Computed values

crystal & space group & case & experiment & theory & phonon thermal conductivity along c at 300 K from Boltzmann transport calculations with the HSE06 hybrid functional [W/(m K)] \\
\hline
cubic Y$_{2}$O$_{3}$ & #206 & temperature: 300 & thermal conductivity 14 W/(m K) (293 K) & hybrid DFT (HSE06) & 12.95 \\
MgInGaTe4 & I-4 & temperature: 300 & - & hybrid DFT (HSE06) & 3.16 \\